{"compound": "CrSn2F6", "space_group": "P-1", "system": "119Sn Mössbauer spectrum", "method": "r2SCAN+rVV10", "Sn Mössbauer isomer shift with respect to CaSnO3 or SnO2 [mm/s]": 3.40, "quadrupolar splitting for Sn [mm/s]": 1.38, "Sn-site Vzz [×10²¹ V/m²]": -16.6, "EFG asymmetry parameter η at the Sn site": 0.09}
{"compound": "monoclinic hafnium(IV) oxide", "space_group": "P21/c", "system": "vacancy-hydrogen pair (V_Hf–H_i)", "method": "HSE06 hybrid DFT", "transition level ε(-1/-3) measured from the VBM [eV]": 1.79, "transition level ε(-1/-3) measured down from the CBM [eV]": 3.90}
{"compound": "MgZnSe2", "space_group": "Pmc21", "system": "(010) surface, 7.1 Å film", "method": "HSE06 hybrid DFT", "surface ionization potential (IP) [eV]": 6.6}
{"compound": "tetragonal LiYBi2(102)", "space_group": "P4/nmm", "method": "r2SCAN meta-GGA", "surface formation energy [J/m²]": 0.6}